Calculations on SnGe3Si in Imm2, No. 44 with r2SCAN+rVV10 yield a unit cell volume of 484.0 Å³, a number of atoms in the cell of 20 and a volume per atom of 24.20 Å³. Calculations on AgIn2S3I in Cm, No. 8 with DFT-LDA yield a unit cell volume of 368.1 Å³ and a number of atoms in the cell of 14. Calculations on Cs2SiSe4 in C2/m, No. 12 with PET-MAD-S 1.6 (machine-learned potential) yield a unit cell volume of 1019 Å³ and a number of formula units Z of 4. With MACE-MPA-0 (machine-learned potential), we obtain for intermetallic Fe2Pt3Co3 in P4mm, No. 99 a unit cell volume (Z = 1) of 106.1 Å³. With r2SCAN meta-GGA, we obtain for intermetallic Li2Au3Tl2 in P6/mmm, No. 191 a unit cell volume of 149.0 Å³ and a number of formula units Z of 1. Calculations on EuAgBi in P63mc with DFT (PBEsol) yield a unit cell volume of 158.2 Å³, a number of atoms in the cell of 6 and a volume per atom of 26.37 Å³. With r2SCAN meta-GGA, we obtain for KAlS2 (potassium aluminum sulfide) in C2/c, No. 15 a unit cell volume (Z = 4) of 427.7 Å³ and a volume per atom of 26.73 Å³. Calculations on WTiS2Se2 in P3m1, No. 156 with GFN1-xTB (tight binding) (remark: doubtful: it relaxed to a cell whose proportions differ from the given one's by over 8%) yield a unit cell volume (6 atoms) of 104.8 Å³. With r2SCAN meta-GGA, we obtain for Co2GeSi in P2_1, No. 4 a unit cell volume of 90.00 Å³ and a number of formula units Z of 2. Calculations on intermetallic TiCoIrAl in Pmmm, No. 47 with revPBE yield a unit cell volume (Z = 1) of 55.22 Å³. Calculations on Ga3BP4 in P-4m2, No. 115 with PET-OMAD-S (machine-learned potential) yield a unit cell volume of 141.3 Å³, a number of atoms in the cell of 8 and a volume per atom of 17.66 Å³. With DFT (PBEsol), we obtain for Zn3PbTe4 (zinc lead telluride) in Pm-3m, No. 221 a unit cell volume of 203.7 Å³, a number of formula units Z of 1 and a volume per atom of 25.46 Å³.